We ran r²SCAN+rVV10 on C7H7CoNO6 in C2/c and found that its isochoric heat capacity (50 K) is 44 J/(mol K), its isochoric heat capacity (100 K) is 103 J/(mol K), its isochoric heat capacity (200 K) is 183 J/(mol K), its isochoric heat capacity (298 K) is 244 J/(mol K), its isochoric heat capacity (600 K) is 370 J/(mol K) and its isochoric heat capacity (1000 K) is 447 J/(mol K).
When NiCo<sub>5</sub>Rh<sub>4</sub> in P-6m2 is calculated with PBEsol+DMFT, the electronic heat capacity coefficient γ is 135.4 mJ/(mol K²).
We ran r²SCAN on K2IrCl5·H2O in Pnma and found that its vibrational entropy (50 K) is 52 J/(mol K), its vibrational entropy (100 K) is 129 J/(mol K), its vibrational entropy (200 K) is 249 J/(mol K), its vibrational entropy (298 K) is 333 J/(mol K), its vibrational entropy (600 K) is 496 J/(mol K) and its vibrational entropy (1000 K) is 624 J/(mol K).
When In<sub>3</sub>Cu<sub>2</sub>PdLa<sub>3</sub> in P-62m is calculated with r²SCAN, the energy above hull is 31 meV/atom, the cohesive energy is 4.01 eV/atom, the states at Fermi level is 0.59 per eV per atom, the unenhanced Sommerfeld coefficient is 12.51 mJ/(mol K²) and the density is 7.69 g/cm³.